Calculated properties

Compound & Symmetry & Theory & Result \\
\hline
PbSnO3 & P4/mbm & r2SCAN & volume of the unit cell (Z = 2) 135.4 Å³; volume per atom 13.54 Å³ \\
Ba$_{2}$ZnSnN & P2$_{1}$/m & r2SCAN+rVV10 & volume of the unit cell 288.0 Å³; number of atoms in the cell 10 \\
K3Pb5ThF17 & Pm & r2SCAN & volume of the unit cell (Z = 1) 424.6 Å³ \\
CrB-type NiB & - & PBEsol & volume of the unit cell (Z = 4) 62.76 Å³ \\
BeHg3S4 & P-43m & PET-OMat-S (machine-learned potential) & volume of the unit cell 185.1 Å³; number of formula units Z 1 \\
Nb$_{2}$WMo$_{2}$ & R-3m & PBEsol & volume of the unit cell (hexagonal axes, Z = 3) 242.8 Å³ \\
NaFe$_{2}$F$_{6}$ & P2 & r2SCAN+U & volume of the unit cell (Z = 2) 222.8 Å³; volume per atom 12.38 Å³ \\
RuMoS$_{5}$ & I4mm & PET-OMat-S (machine-learned potential) & volume of the unit cell (14 atoms) 433.1 Å³; volume per atom 30.93 Å³ \\
GeBi$_{3}$O$_{7}$ & C222$_{1}$ & r2SCAN & volume of the unit cell 603.6 Å³; number of atoms in the cell 44; volume per atom 13.72 Å³ \\
RbKCa2F6 & Fm-3m & SevenNet-l3i5 (machine-learned potential) & volume of the unit cell 729.3 Å³; number of formula units Z 4 \\
In$_{4}$Ga$_{2}$P$_{3}$As$_{3}$ & Cm & PBE & volume of the unit cell (24 atoms) 625.4 Å³ \\
WAuSe4 & P2/m & r2SCAN & volume of the unit cell 144.4 Å³; number of atoms in the cell 6; volume per atom 24.06 Å³ \\
SbAs & R3m & PBE0 & volume of the unit cell (hexagonal axes) 158.6 Å³; number of formula units Z 3; volume per atom 26.43 Å³ \\
cubic KTaO$_{3}$ & - & HSE06 & volume of the unit cell (5 atoms) 63.34 Å³ \\
RuCo2GeSi2 & P4mm & PBEsol & volume of the unit cell (6 atoms) 69.42 Å³ \\
AgZn$_{2}$GaSe$_{4}$ & Fmm2 & r2SCAN & volume of the unit cell (32 atoms) 760.3 Å³ \\